[r²SCAN] calcium aluminum arsenide (Ca3AlAs3) (Cmce, no. 64): formation energy = -1.24 eV per atom